First-principles data

Electron transport in YScO2Te (space group P2_1/m) was studied in HSE06 with spin–orbit coupling, where its thermoelectric power (TEP) at 600 K with doping of 1e+18 per cubic centimetre equals -594 μV K⁻¹, its thermoelectric power (TEP) at 600 K with doping of 1e+19 per cubic centimetre equals -397 μV K⁻¹, its thermoelectric power (TEP) at 600 K with doping of 1e+20 per cubic centimetre equals -208 μV K⁻¹ and its thermoelectric power (TEP) at 600 K with doping of 1e+21 per cubic centimetre equals -76 μV K⁻¹.
Within r²SCAN with spin–orbit coupling, electrons in Ga4SbAs3 (space group P-43m) (remark: The undoped crystal's own electrons and holes change the coefficient by 10 μV/K or more up to 10¹⁸ per cm³ at 900 K, and the second set's often at heavier doping and lower temperature too. Those values hang on the gap, and on giving electrons and holes the same relaxation time. r2SCAN usually makes a gap too narrow. HSE06 gives these bands a gap of 0.69 eV) is found to have a thermoelectric power (TEP) at 600 K with doping of 1e+18 per cubic centimetre of -209 μV K⁻¹, a thermoelectric power (TEP) at 600 K with doping of 1e+19 per cubic centimetre of -103 μV K⁻¹ and a thermoelectric power (TEP) at 600 K with doping of 1e+20 per cubic centimetre of -97 μV K⁻¹.
Mobile holes (h⁺) in Ba2Ti3O8 (space group C2/m) was studied in HSE06 with spin–orbit coupling, where its thermoelectric power (TEP) at 600 K with doping of 1e+18 per cubic centimetre equals 776 μV K⁻¹, its thermoelectric power (TEP) at 600 K with doping of 1e+19 per cubic centimetre equals 577 μV K⁻¹, its thermoelectric power (TEP) at 600 K with doping of 1e+20 per cubic centimetre equals 380 μV K⁻¹ and its thermoelectric power (TEP) at 600 K with doping of 1e+21 per cubic centimetre equals 193 μV K⁻¹.
Mobile holes (h⁺) in TeSe3O (space group P1) was studied in r²SCAN with spin–orbit coupling (remark: The undoped crystal's own electrons and holes change the coefficient by 10 μV/K or more up to 10¹⁸ per cm³ at 900 K, and the second set's often at heavier doping and lower temperature too. Those values hang on the gap, and on giving electrons and holes the same relaxation time. r2SCAN usually makes a gap too narrow. HSE06 gives these bands a gap of 1.97 eV), where its thermoelectric power (TEP) at 600 K with doping of 1e+18 per cubic centimetre equals 708 μV K⁻¹, its thermoelectric power (TEP) at 600 K with doping of 1e+19 per cubic centimetre equals 509 μV K⁻¹, its thermoelectric power (TEP) at 600 K with doping of 1e+20 per cubic centimetre equals 313 μV K⁻¹ and its thermoelectric power (TEP) at 600 K with doping of 1e+21 per cubic centimetre equals 125 μV K⁻¹.
Mobile holes (h⁺) in NaCl-type TbSb was studied in r²SCAN with spin–orbit coupling (remark: The undoped crystal's own electrons and holes change the coefficient by 10 μV/K or more up to 10²¹ per cm³ at 300 K, up to 10²¹ at 600 K and up to 10²¹ at 900 K, and the second set's often at heavier doping and lower temperature too. Those values, of which some even have their sign reversed, hang on the overlap, and on giving electrons and holes the same relaxation time. r2SCAN can close a real gap. In the DFT code and without spin-orbit coupling, HSE06 gives these bands no gap), where its thermoelectric power (TEP) at 600 K with doping of 1e+18 per cubic centimetre equals -13 μV K⁻¹, its thermoelectric power (TEP) at 600 K with doping of 1e+19 per cubic centimetre equals -13 μV K⁻¹, its thermoelectric power (TEP) at 600 K with doping of 1e+20 per cubic centimetre equals -11 μV K⁻¹ and its thermoelectric power (TEP) at 600 K with doping of 1e+21 per cubic centimetre equals 7 μV K⁻¹.
Within r²SCAN with spin–orbit coupling, electrons in RbLiCrO4 (space group P31c) (remark: The electrons are so heavy that they may hop rather than move in bands, which the calculation assumes) is found to have a thermoelectric power (TEP) at 600 K with doping of 1e+18 per cubic centimetre of -854 μV K⁻¹, a thermoelectric power (TEP) at 600 K with doping of 1e+19 per cubic centimetre of -656 μV K⁻¹, a thermoelectric power (TEP) at 600 K with doping of 1e+20 per cubic centimetre of -457 μV K⁻¹ and a thermoelectric power (TEP) at 600 K with doping of 1e+21 per cubic centimetre of -257 μV K⁻¹.
Within HSE06 with spin–orbit coupling, electron transport in TlIn3F10 (space group Pmma) is found to have a thermoelectric power (TEP) at 600 K with doping of 1e+18 per cubic centimetre of -623 μV K⁻¹, a thermoelectric power (TEP) at 600 K with doping of 1e+19 per cubic centimetre of -425 μV K⁻¹, a thermoelectric power (TEP) at 600 K with doping of 1e+20 per cubic centimetre of -232 μV K⁻¹ and a thermoelectric power (TEP) at 600 K with doping of 1e+21 per cubic centimetre of -65 μV K⁻¹.
Electron transport in CuGeIrS4 (space group Imma) was studied in r²SCAN with spin–orbit coupling (remark: The undoped crystal's own electrons and holes change the coefficient by 10 μV/K or more up to 10¹⁸ per cm³ at 900 K, and the second set's often at heavier doping and lower temperature too. Those values hang on the gap, and on giving electrons and holes the same relaxation time. r2SCAN usually makes a gap too narrow. HSE06 gives these bands a gap of 1.37 eV), where its thermoelectric power (TEP) at 600 K with doping of 1e+18 per cubic centimetre equals -516 μV K⁻¹, its thermoelectric power (TEP) at 600 K with doping of 1e+19 per cubic centimetre equals -323 μV K⁻¹, its thermoelectric power (TEP) at 600 K with doping of 1e+20 per cubic centimetre equals -155 μV K⁻¹ and its thermoelectric power (TEP) at 600 K with doping of 1e+21 per cubic centimetre equals -57 μV K⁻¹.
Within HSE06 with spin–orbit coupling, mobile holes (h⁺) in Ba4Bi3SbO12 (space group C2/m) is found to have a thermoelectric power (TEP) at 600 K with doping of 1e+18 per cubic centimetre of 682 μV K⁻¹, a thermoelectric power (TEP) at 600 K with doping of 1e+19 per cubic centimetre of 483 μV K⁻¹, a thermoelectric power (TEP) at 600 K with doping of 1e+20 per cubic centimetre of 287 μV K⁻¹ and a thermoelectric power (TEP) at 600 K with doping of 1e+21 per cubic centimetre of 99 μV K⁻¹.
Electron transport in Ge2OF4 (space group Cc) was studied in r²SCAN with spin–orbit coupling, where its thermoelectric power (TEP) at 600 K with doping of 1e+18 per cubic centimetre equals -668 μV K⁻¹, its thermoelectric power (TEP) at 600 K with doping of 1e+19 per cubic centimetre equals -470 μV K⁻¹, its thermoelectric power (TEP) at 600 K with doping of 1e+20 per cubic centimetre equals -273 μV K⁻¹ and its thermoelectric power (TEP) at 600 K with doping of 1e+21 per cubic centimetre equals -93 μV K⁻¹.
Mobile holes (h⁺) in MgAl2SiN4 (space group I-42m) was studied in r²SCAN with spin–orbit coupling, where its thermoelectric power (TEP) at 600 K with doping of 1e+18 per cubic centimetre equals 835 μV K⁻¹, its thermoelectric power (TEP) at 600 K with doping of 1e+19 per cubic centimetre equals 637 μV K⁻¹, its thermoelectric power (TEP) at 600 K with doping of 1e+20 per cubic centimetre equals 439 μV K⁻¹ and its thermoelectric power (TEP) at 600 K with doping of 1e+21 per cubic centimetre equals 242 μV K⁻¹.
Electron transport in VO2F (space group Pnma) was studied in r²SCAN with spin–orbit coupling, where its thermoelectric power (TEP) at 600 K with doping of 1e+18 per cubic centimetre equals -802 μV K⁻¹, its thermoelectric power (TEP) at 600 K with doping of 1e+19 per cubic centimetre equals -604 μV K⁻¹, its thermoelectric power (TEP) at 600 K with doping of 1e+20 per cubic centimetre equals -406 μV K⁻¹ and its thermoelectric power (TEP) at 600 K with doping of 1e+21 per cubic centimetre equals -216 μV K⁻¹.